First-principles data

Zr3ZnAl3Ge2 [P-62m] by DFT-r2SCAN (remark: metallic, and in good metals electrons carry most of the heat) => bulk over shear modulus 1.97, longitudinal sound speed 5.86 km/s, transverse sound speed 3.22 km/s, mean sound speed 3.59 km/s, Debye temperature 414 K, minimum lattice thermal conductivity 1.0 W/(m K)
Ca2 Ge3 Pt7 Sc1 [I-4m2] by DFT-r2SCAN (remark: metallic, and in good metals electrons carry most of the heat) => bulk over shear modulus 3.09, longitudinal sound speed 4.09 km/s, transverse sound speed 1.95 km/s, mean sound speed 2.19 km/s, Debye temperature 248 K, minimum lattice thermal conductivity 0.64 W/(m K)
La4 Rh1 Se1 Te2 [P2/m] by r2SCAN+rVV10 (remark: metallic, and in good metals electrons carry most of the heat) => bulk over shear modulus 2.20, longitudinal sound speed 3.83 km/s, transverse sound speed 2.04 km/s, mean sound speed 2.28 km/s, Debye temperature 216 K, minimum lattice thermal conductivity 0.45 W/(m K)
Ba1 Ge1 Zn1 [P-6m2] by DFT-r2SCAN (remark: metallic, and in good metals electrons carry most of the heat) => bulk over shear modulus 1.41, longitudinal sound speed 3.98 km/s, transverse sound speed 2.40 km/s, mean sound speed 2.65 km/s, Debye temperature 262 K, minimum lattice thermal conductivity 0.54 W/(m K)
F6 In1 Mo1 Sr1 [P-31c] by r2SCAN+U => bulk over shear modulus 2.85, longitudinal sound speed 3.00 km/s, transverse sound speed 1.47 km/s, mean sound speed 1.65 km/s, Debye temperature 186 K, minimum lattice thermal conductivity 0.47 W/(m K)
Al4 Ho1 Ni1 [Cmcm] by DFT-r2SCAN (remark: metallic, and in good metals electrons carry most of the heat) => bulk over shear modulus 1.54, longitudinal sound speed 5.93 km/s, transverse sound speed 3.50 km/s, mean sound speed 3.88 km/s, Debye temperature 450 K, minimum lattice thermal conductivity 1.1 W/(m K)
ZrCoIn5 [P4/mmm] by DFT-r2SCAN (remark: metallic, and in good metals electrons carry most of the heat) => bulk over shear modulus 2.22, longitudinal sound speed 4.21 km/s, transverse sound speed 2.23 km/s, mean sound speed 2.50 km/s, Debye temperature 270 K, minimum lattice thermal conductivity 0.64 W/(m K)
B7 Rh1 Y3 [Cmcm] by DFT-r2SCAN (remark: metallic, and in good metals electrons carry most of the heat) => bulk over shear modulus 1.22, longitudinal sound speed 7.92 km/s, transverse sound speed 4.96 km/s, mean sound speed 5.46 km/s, Debye temperature 715 K, minimum lattice thermal conductivity 1.9 W/(m K)
Fe8 Hf3 Zn1 [R3m] by DFT-r2SCAN (remark: metallic, and in good metals electrons carry most of the heat) => bulk over shear modulus 1.98, longitudinal sound speed 4.78 km/s, transverse sound speed 2.63 km/s, mean sound speed 2.93 km/s, Debye temperature 362 K, minimum lattice thermal conductivity 0.96 W/(m K)
La4CoNi [P21/m] by DFT-r2SCAN (remark: metallic, and in good metals electrons carry most of the heat) => bulk over shear modulus 3.23, longitudinal sound speed 2.97 km/s, transverse sound speed 1.39 km/s, mean sound speed 1.56 km/s, Debye temperature 151 K, minimum lattice thermal conductivity 0.34 W/(m K)
Cu1 K1 S4 Tb2 [Cmcm] by DFT-r2SCAN => bulk over shear modulus 1.68, longitudinal sound speed 4.57 km/s, transverse sound speed 2.64 km/s, mean sound speed 2.93 km/s, Debye temperature 307 K, minimum lattice thermal conductivity 0.68 W/(m K)
Ag4 La3 O2 P4 [I4/mmm] by DFT-r2SCAN (remark: metallic, and in good metals electrons carry most of the heat) => bulk over shear modulus 2.15, longitudinal sound speed 4.47 km/s, transverse sound speed 2.40 km/s, mean sound speed 2.68 km/s, Debye temperature 298 K, minimum lattice thermal conductivity 0.72 W/(m K)
Sr3IrO6 [R-3] by DFT-r2SCAN => bulk over shear modulus 2.88, longitudinal sound speed 5.05 km/s, transverse sound speed 2.46 km/s, mean sound speed 2.76 km/s, Debye temperature 327 K, minimum lattice thermal conductivity 0.88 W/(m K)
As1 F1 Mn1 Sr1 [P4/nmm] by DFT-r2SCAN => bulk over shear modulus 1.60, longitudinal sound speed 4.58 km/s, transverse sound speed 2.68 km/s, mean sound speed 2.97 km/s, Debye temperature 329 K, minimum lattice thermal conductivity 0.77 W/(m K)
K2ReH9 [P-62m] by DFT-r2SCAN => bulk over shear modulus 2.05, longitudinal sound speed 3.19 km/s, transverse sound speed 1.74 km/s, mean sound speed 1.94 km/s, Debye temperature 252 K, minimum lattice thermal conductivity 0.71 W/(m K)
Ge3 Ni4 Sn1 Y2 [P-4m2] by DFT-r2SCAN (remark: metallic, and in good metals electrons carry most of the heat) => bulk over shear modulus 2.61, longitudinal sound speed 5.06 km/s, transverse sound speed 2.55 km/s, mean sound speed 2.86 km/s, Debye temperature 334 K, minimum lattice thermal conductivity 0.87 W/(m K)
Se2S [P1] by r2SCAN+rVV10 => bulk over shear modulus 2.41, longitudinal sound speed 2.22 km/s, transverse sound speed 1.15 km/s, mean sound speed 1.29 km/s, Debye temperature 124 K, minimum lattice thermal conductivity 0.26 W/(m K)
Pd1 Sr3 Zn1 [P21/m] by DFT-r2SCAN (remark: metallic, and in good metals electrons carry most of the heat) => bulk over shear modulus 2.25, longitudinal sound speed 2.89 km/s, transverse sound speed 1.53 km/s, mean sound speed 1.71 km/s, Debye temperature 155 K, minimum lattice thermal conductivity 0.31 W/(m K)
Mn1 Pd2 Sn1 [Fm-3m] by DFT-r2SCAN (remark: metallic, and in good metals electrons carry most of the heat) => bulk over shear modulus 4.00, longitudinal sound speed 4.37 km/s, transverse sound speed 1.89 km/s, mean sound speed 2.14 km/s, Debye temperature 251 K, minimum lattice thermal conductivity 0.71 W/(m K)
Ba3In2WO9 [Immm] by DFT-r2SCAN => bulk over shear modulus 1.84, longitudinal sound speed 5.74 km/s, transverse sound speed 3.22 km/s, mean sound speed 3.59 km/s, Debye temperature 438 K, minimum lattice thermal conductivity 1.1 W/(m K)
TbNi2B2 [C2/c] by DFT-r2SCAN (remark: metallic, and in good metals electrons carry most of the heat) => bulk over shear modulus 2.39, longitudinal sound speed 5.74 km/s, transverse sound speed 2.97 km/s, mean sound speed 3.33 km/s, Debye temperature 432 K, minimum lattice thermal conductivity 1.2 W/(m K)
Ba1 Cd1 H1 Sb1 [P4/nmm] by r2SCAN+rVV10 => bulk over shear modulus 1.66, longitudinal sound speed 3.27 km/s, transverse sound speed 1.89 km/s, mean sound speed 2.10 km/s, Debye temperature 213 K, minimum lattice thermal conductivity 0.46 W/(m K)
Ni3PtAl4 [R3] by DFT-r2SCAN (remark: metallic, and in good metals electrons carry most of the heat) => bulk over shear modulus 2.03, longitudinal sound speed 6.13 km/s, transverse sound speed 3.34 km/s, mean sound speed 3.73 km/s, Debye temperature 476 K, minimum lattice thermal conductivity 1.3 W/(m K)
B2 C1 Co2 Gd1 [I4/mmm] by DFT-r2SCAN (remark: metallic, and in good metals electrons carry most of the heat) => bulk over shear modulus 2.16, longitudinal sound speed 6.18 km/s, transverse sound speed 3.30 km/s, mean sound speed 3.69 km/s, Debye temperature 496 K, minimum lattice thermal conductivity 1.4 W/(m K)